| crystal | symmetry | case | method | remark | result |
|---|---|---|---|---|---|
| GdAlO3 perovskite | Pnma | - | r²SCAN+rVV10 | - | C33 403 GPa; C44 150 GPa; C66 161 GPa |
| Pm-3m ScPd3(100) on P63/mmc MnAs(10-10) | - | - | r²SCAN+rVV10 | - | work of separation 2.55 J/m2; shortest interatomic distance across the interface 2.38 Å; work function difference (ScPd3 minus MnAs) -0.148 eV |
| Ag1 Te2 Tm1 | P-421m, #113 | hole-type charge carriers | DFT-HSE06 | - | maximum PF/τ at 300 K 6.2 ×10¹⁰ W/(m K² s); maximum PF/τ at 600 K 26 ×10¹⁰ W/(m K² s); maximum PF/τ at 900 K 55 ×10¹⁰ W/(m K² s) |
| Li2PdCl5 | Cmcm | - | r²SCAN+rVV10 | - | Pd 4d orbital occupancy per atom 8.5; band center ε_4d − EF of occupied Pd states -3.58 eV; Cl 3p orbital occupancy per atom 5.5; band center ε_3p − EF of occupied Cl states -3.07 eV |
| Ta3N5 (001) with a LiRhO2 (0001) overlayer | - | - | r²SCAN+rVV10 | - | work of separation 2.09 J/m2; shortest interatomic distance across the interface 1.89 Å; interface dipole barrier -2.48 eV |
| Pt1 Rh1 | P4/mmm, #123 | - | DFT-PBEsol | doubtful | average Fermi velocity 3.973 10⁵ m/s |
| Zr2MnNi9 | P4/mmm | - | DFT-r2SCAN | - | net magnetic moment μ 0.47 μB/atom |
| Co1 Ga1 Ru1 Ta1 | F-43m, #216 | - | DFT-r2SCAN | - | spectral reflectance R(λ) at 450 nm 50 %; spectral reflectance R(λ) at 550 nm 47 %; spectral reflectance R(λ) at 633 nm 46 %; spectral reflectance R(λ) at 650 nm 47 % |
| CdGeAsP | Cc | at 600 K | DFT-r2SCAN | - | phonon frequency at which cumulative κ_lat reaches 50% of the total 33 cm-1; phonon frequency at which cumulative κ_lat reaches 90% of the total 89 cm-1 |
| Ba2BiCu2S5 | C2/m | - | DFT-r2SCAN | - | Ba 5p orbital occupancy per atom 6.0; band center ε_5p − EF of occupied Ba states -12.56 eV; Bi 6s orbital occupancy per atom 2.0; band center ε_6s − EF of occupied Bi states -10.03 eV; Bi 6p orbital occupancy per atom 2.2; Cu 3d orbital occupancy per atom 9.7 |
| I4 Nb1 O2 Ta1 | Cm, #8 | - | HSE06+D3 | - | density 6.161 g/cm3; nearest-neighbor distance averaged over all atoms 2.370 Å; unit-cell edge length a 15.79 Å; cell length b 3.855 Å; cell length c 7.469 Å; β (conventional cell) 105.3 ° |
| Ca1 Pt5 | P6/mmm, #191 | - | DFT-r2SCAN | - | median phonon energy weighted by contribution to the resistivity at 77 K 9.0 meV |
| H8 K2 N4 Zn1 | P-1, #2 | n-type carriers | HSE06 + SOC | - | thermopower S with 1e+18 carriers/cm³ at 300 K -391 uV/K; thermopower S with 1e+19 carriers/cm³ at 300 K -201 uV/K; thermopower S with 1e+20 carriers/cm³ at 300 K -63 uV/K |
| Br1 Cl5 Cs2 Tc1 | I4mm, #107 | - | r²SCAN+rVV10 | - | average volume of cesium atoms by Bader partitioning 35.3 Å3; average volume of technetium atoms by Bader partitioning 12.6 Å3; average volume of bromine atoms by Bader partitioning 34.0 Å3; average volume of chlorine atoms by Bader partitioning 30.2 Å3 |
| Al4 Gd1 Mo2 | I4/mmm, #139 | - | DFT-r2SCAN | - | bare conduction-electron plasma energy Ep 3.57 eV; minimum unscreened ħω_p over polarizations 3.38 eV; lowest bulk plasmon energy 16.89 eV; solar absorptance αs (opaque) 46 %; luminous transmittance T_lum for a 10 nm thin film 27 %; width of the hyperbolic region 0.00 eV |
| Br6 Mg1 Sn2 | C2/m, #12 | - | rev-vdW-DF2 | - | formation energy -1.27 eV/atom |
| LaCu2Si | P63/mmc | - | DFT-r2SCAN | - | imaginary part of the interband dielectric function at 0.5 eV 32; imaginary part of the interband dielectric function at 0.75 eV 20; imaginary part of the interband dielectric function at 1 eV 34; imaginary part of the interband dielectric function at 1.25 eV 29; imaginary part of the interband dielectric function at 1.5 eV 20; imaginary part of the interband dielectric function at 2 eV 14 |
| ZnAlSbTe | R3m | Zn vacancy | r²SCAN+rVV10 with HSE06 band edges | further charges may be stable | number of unpaired electrons per defect of charge -1 1; number of unpaired electrons per defect of charge -2 0.00 |
| Au1 Rh5 | P4/mmm, #123 | in the unit cell of Pt5Au | DFT-r2SCAN | - | electronic DOS in a window of about ±0.2 eV centered on the Fermi energy 1.550 states/eV per atom |
| La8 N1 S3 Se4 | R-3m, #166 | - | r²SCAN+rVV10 | - | maximum ρλ over the transport axes 35.3 ×10⁻¹⁶ Ω m² |
| V2RhGa | P4/mmm | - | r²SCAN + SOC | - | magneto-crystalline anisotropy energy density K_MCA 0.67 MJ/m³; MAE 0.12 meV per magnetic atom |
| Hg2 S3 Zn1 | Cc, #9 | - | DFT-r2SCAN | - | ⟨dNN⟩ (Zn site, 4-fold coordination) 2.342 Å |
| 4H-SiC | P63mc | C on Si's site next to C on Si's site | DFT-HSE06 | - | binding energy (> 0 is attractive) for EF at the VBM 0.29 eV; binding energy (> 0 is attractive) for EF at midgap -0.10 eV; binding energy (> 0 is attractive) for EF at the CBM -0.10 eV; binding energy (> 0 is attractive) for neutral defects -0.10 eV |
| monoclinic Li2ZrO3 | C2/c | - | DFT-r2SCAN | - | valence-band separation Ev1 − Ev2 0.07 eV |